Computed values

* Tl3YbS3 (P21/m): r2SCAN+rVV10 shifted to the HSE06 gap long-wavelength refractive index 2.94, ε_∞ 8.64, index of refraction at 589 nm 2.04, long-wavelength Δn 0.355, refractive-index anisotropy at 589 nm 0.976, lowest photon energy with direct absorption coefficient α_dir ≥ 1 μm⁻¹ 1.57 eV
* Cs3Li2CeCl9 (P-3m1): r2SCAN+rVV10 shifted to the HSE06 gap long-wavelength refractive index 1.77, ε_∞ 3.12, index of refraction at 589 nm 1.84, long-wavelength Δn 0.019, refractive-index anisotropy at 589 nm 0.039, lowest photon energy with direct absorption coefficient α_dir ≥ 1 μm⁻¹ 2.51 eV
* Sr2YSbO6 (Fm-3m): r2SCAN shifted to the HSE06 gap long-wavelength refractive index 1.86, ε_∞ 3.47, index of refraction at 589 nm 1.89, Abbe number 47, lowest photon energy with direct absorption coefficient α_dir ≥ 1 μm⁻¹ 6.33 eV, computed absorption onset relative to the band gap 0.83 eV
* K4CdPd3O8 (C2/m): r2SCAN shifted to the HSE06 gap long-wavelength refractive index 2.37, ε_∞ 5.62, index of refraction at 589 nm 2.61, long-wavelength Δn 0.472, refractive-index anisotropy at 589 nm 0.769, lowest photon energy with direct absorption coefficient α_dir ≥ 1 μm⁻¹ 2.43 eV
* In2Se3 (I41/amd): r2SCAN+rVV10 shifted to the HSE06 gap long-wavelength refractive index 2.82, ε_∞ 7.95, index of refraction at 589 nm 3.17, long-wavelength Δn 0.024, refractive-index anisotropy at 589 nm 0.005, lowest photon energy with direct absorption coefficient α_dir ≥ 1 μm⁻¹ 1.59 eV [experimental value: In2Se3 (phase not stated): electronic permittivity 9.53]
* KTl2F7 (Cmmm): r2SCAN shifted to the HSE06 gap long-wavelength refractive index 1.58, ε_∞ 2.48, index of refraction at 589 nm 1.60, long-wavelength Δn 0.027, refractive-index anisotropy at 589 nm 0.033, Abbe number 33
* C9H17NO3 (P-1): r2SCAN+rVV10 shifted to the HSE06 gap long-wavelength refractive index 1.60, ε_∞ 2.56, index of refraction at 589 nm 1.61, long-wavelength Δn 0.094, refractive-index anisotropy at 589 nm 0.101, Abbe number 63
* Ca6GeO8 (Fm-3m): r2SCAN shifted to the HSE06 gap long-wavelength refractive index 1.79, ε_∞ 3.22, index of refraction at 589 nm 1.82, Abbe number 40, lowest photon energy with direct absorption coefficient α_dir ≥ 1 μm⁻¹ 4.40 eV, computed absorption onset relative to the band gap 0.03 eV
* corundum-type In2O3 (R-3c): r2SCAN shifted to the HSE06 gap long-wavelength refractive index 2.02, ε_∞ 4.07, index of refraction at 589 nm 2.08, long-wavelength Δn 0.045, refractive-index anisotropy at 589 nm 0.046, lowest photon energy with direct absorption coefficient α_dir ≥ 1 μm⁻¹ 3.12 eV [experimental value: In2O3 (Ia-3): refractive index 1.95 (at 1250 nm), electronic permittivity 4.08 (single crystal)]
* K3B5O8(OH)2 (Fdd2): r2SCAN shifted to the HSE06 gap long-wavelength refractive index 1.50, ε_∞ 2.25, index of refraction at 589 nm 1.51, long-wavelength Δn 0.045, refractive-index anisotropy at 589 nm 0.046, Abbe number 80
* CrTi2O5 (P-1): r2SCAN+U shifted to the HSE06 gap long-wavelength refractive index 2.38, ε_∞ 5.69, index of refraction at 589 nm 2.49, long-wavelength Δn 0.140, refractive-index anisotropy at 589 nm 0.295, lowest photon energy with direct absorption coefficient α_dir ≥ 1 μm⁻¹ 1.72 eV
* MgV2Se4 (C2/m): r2SCAN shifted to the HSE06 gap long-wavelength refractive index 3.16, ε_∞ 9.98, index of refraction at 589 nm 3.51, long-wavelength Δn 0.470, refractive-index anisotropy at 589 nm 1.379, lowest photon energy with direct absorption coefficient α_dir ≥ 1 μm⁻¹ 1.46 eV
* MgS2 (Pa-3): r2SCAN shifted to the HSE06 gap long-wavelength refractive index 2.25, ε_∞ 5.06, index of refraction at 589 nm 2.33, Abbe number 21, lowest photon energy with direct absorption coefficient α_dir ≥ 1 μm⁻¹ 4.00 eV, computed absorption onset relative to the band gap 0.47 eV
* ZrH2Se (R3m): r2SCAN shifted to the HSE06 gap long-wavelength refractive index 3.80, ε_∞ 14.4, index of refraction at 589 nm 3.12, long-wavelength Δn 0.748, refractive-index anisotropy at 589 nm 0.897, lowest photon energy with direct absorption coefficient α_dir ≥ 1 μm⁻¹ 1.10 eV
* Cs2Hg3Ge2S8 (P-1): r2SCAN+rVV10 shifted to the HSE06 gap long-wavelength refractive index 2.28, ε_∞ 5.19, index of refraction at 589 nm 2.40, long-wavelength Δn 0.104, refractive-index anisotropy at 589 nm 0.123, Abbe number 13
* Sm3Si2O8Cl (Pnma): r2SCAN shifted to the HSE06 gap long-wavelength refractive index 1.80, ε_∞ 3.26, index of refraction at 589 nm 1.83, long-wavelength Δn 0.010, refractive-index anisotropy at 589 nm 0.010, Abbe number 56
* Na6InF12 (R-3): r2SCAN shifted to the HSE06 gap long-wavelength refractive index 1.44, ε_∞ 2.07, index of refraction at 589 nm 1.47, long-wavelength Δn 0.033, refractive-index anisotropy at 589 nm 0.035, Abbe number 16
* weberite-type Ag2NiGaF7: r2SCAN+U shifted to the HSE06 gap long-wavelength refractive index 1.58, ε_∞ 2.50, index of refraction at 589 nm 1.59, long-wavelength Δn 0.004, refractive-index anisotropy at 589 nm 0.004, Abbe number 59
* K4La3NpTe8 (R-3m): r2SCAN+rVV10 shifted to the HSE06 gap long-wavelength refractive index 2.45, ε_∞ 6.00, index of refraction at 589 nm 2.80, long-wavelength Δn 0.205, refractive-index anisotropy at 589 nm 0.439, lowest photon energy with direct absorption coefficient α_dir ≥ 1 μm⁻¹ 1.93 eV
* C3H6N10O2 (Pc): r2SCAN+rVV10 shifted to the HSE06 gap long-wavelength refractive index 1.83, ε_∞ 3.35, index of refraction at 589 nm 1.92, long-wavelength Δn 0.601, refractive-index anisotropy at 589 nm 0.710, Abbe number 10
* K2NaInSb2 (Cmce): r2SCAN+rVV10 shifted to the HSE06 gap long-wavelength refractive index 2.92, ε_∞ 8.51, index of refraction at 589 nm 3.85, long-wavelength Δn 0.208, refractive-index anisotropy at 589 nm 0.491, lowest photon energy with direct absorption coefficient α_dir ≥ 1 μm⁻¹ 1.40 eV
* LiO2 (Pbca): r2SCAN shifted to the HSE06 gap long-wavelength refractive index 1.70, ε_∞ 2.89, index of refraction at 589 nm 1.88, long-wavelength Δn 0.156, refractive-index anisotropy at 589 nm 0.305, lowest photon energy with direct absorption coefficient α_dir ≥ 1 μm⁻¹ 2.31 eV
* Rb3P11 (Pbcn): r2SCAN+rVV10 shifted to the HSE06 gap long-wavelength refractive index 2.36, ε_∞ 5.55, index of refraction at 589 nm 2.53, long-wavelength Δn 0.150, refractive-index anisotropy at 589 nm 0.188, lowest photon energy with direct absorption coefficient α_dir ≥ 1 μm⁻¹ 2.76 eV
* SrGe2S5 (Fd-3m): r2SCAN+rVV10 shifted to the HSE06 gap long-wavelength refractive index 2.27, ε_∞ 5.14, index of refraction at 589 nm 2.37, Abbe number 17, lowest photon energy with direct absorption coefficient α_dir ≥ 1 μm⁻¹ 3.53 eV, computed absorption onset relative to the band gap 0.26 eV
* PbZrO3 (P21/c): r2SCAN shifted to the HSE06 gap long-wavelength refractive index 2.27, ε_∞ 5.14, index of refraction at 589 nm 2.35, long-wavelength Δn 0.091, refractive-index anisotropy at 589 nm 0.102, Abbe number 21 [experimental value: PbZrO3 (Pbam): refractive index 2.2 (at 589 nm, greatest principal value), electronic permittivity 4.8]
* corundum-type Mg4Nb2O9: r2SCAN shifted to the HSE06 gap long-wavelength refractive index 1.96, ε_∞ 3.85, index of refraction at 589 nm 2.00, long-wavelength Δn 0.067, refractive-index anisotropy at 589 nm 0.073, Abbe number 36
* UTe2Br2 (P-1): r2SCAN+rVV10 shifted to the HSE06 gap long-wavelength refractive index 2.58, ε_∞ 6.67, index of refraction at 589 nm 2.85, long-wavelength Δn 0.237, refractive-index anisotropy at 589 nm 0.687, lowest photon energy with direct absorption coefficient α_dir ≥ 1 μm⁻¹ 1.53 eV
* ThZnPN (R-3m): r2SCAN shifted to the HSE06 gap long-wavelength refractive index 3.07, ε_∞ 9.41, index of refraction at 589 nm 3.47, long-wavelength Δn 0.061, refractive-index anisotropy at 589 nm 0.199, lowest photon energy with direct absorption coefficient α_dir ≥ 1 μm⁻¹ 2.11 eV
* K2NaYCl6 (P21/c): r2SCAN+rVV10 shifted to the HSE06 gap long-wavelength refractive index 1.64, ε_∞ 2.70, index of refraction at 589 nm 1.66, long-wavelength Δn 0.003, refractive-index anisotropy at 589 nm 0.004, Abbe number 45
* KHTeOF4 (P21): r2SCAN shifted to the HSE06 gap long-wavelength refractive index 1.55, ε_∞ 2.39, index of refraction at 589 nm 1.56, long-wavelength Δn 0.073, refractive-index anisotropy at 589 nm 0.078, Abbe number 48
* SnGe2S6 (C2/c): r2SCAN+rVV10 shifted to the HSE06 gap long-wavelength refractive index 2.44, ε_∞ 5.94, index of refraction at 589 nm 2.60, long-wavelength Δn 0.131, refractive-index anisotropy at 589 nm 0.137, Abbe number 11
* LiTl2CrCl6 (P-3m1): r2SCAN+U+rVV10 shifted to the HSE06 gap long-wavelength refractive index 1.98, ε_∞ 3.94, index of refraction at 589 nm 2.04, long-wavelength Δn 0.027, refractive-index anisotropy at 589 nm 0.030, Abbe number 24